Computed values

| compound | space group | functional | result |
|---|---|---|---|
| Li4FeCoN2 | P-3m1, #164 | DFT-r2SCAN | unit cell volume (Z = 1) 87.20 Å³ |
| V3(PO4)2 | Cmce | r2SCAN+U | unit cell volume (104 atoms) 1071 Å³ |
| Rb2SmSc2SbO8 | P-1, #2 | r2SCAN+rVV10 | unit cell volume (Z = 1) 242.9 Å³ |
| fluorite-type PtGa2 | Fm-3m | MACE-MPA-0 (machine-learned potential) | unit cell volume (12 atoms) 216.9 Å³ |
| CdPbSe2 | Pmc2_1, #26 | PET-OMAD-S (machine-learned potential) | unit cell volume (8 atoms) 253.5 Å³ |
| VMo6 | R-3m, #166 | DFT-r2SCAN | unit cell volume (hexagonal axes) 321.1 Å³; number of atoms in the cell 21 |
| Ag2NiCl4 | Imma | DFT-HSE06 | unit cell volume 648.8 Å³; number of formula units Z 4 |
| Ba2N2I | C2/c, #15 | PET-OMat-S (machine-learned potential) | unit cell volume 564.1 Å³; number of formula units Z 4; volume per atom 28.20 Å³ |
| CrFeB8 | P2_1/c, #14 | DFT-r2SCAN | unit cell volume 145.8 Å³; number of atoms in the cell 20 |
| La3ScO | Pm-3m, #221 | DFT-r2SCAN | unit cell volume (Z = 1) 134.7 Å³ |
| Zr4Nb4BiSb3 | Amm2, #38 | PET-OMat-S (machine-learned potential) | unit cell volume 521.1 Å³; number of atoms in the cell 24 |
| BaLaZn3In | P3m1, #156 | HSE12 | unit cell volume 167.5 Å³; number of atoms in the cell 6 |